Computed values

Compound  Symmetry  Case  Method  AMSET input high-frequency relative permittivity
LiAuGa2Te4  I-42m  temperature: 600, bands: hse06, carriers: electrons, doping: 19  perturbation theory (r2SCAN)  9.9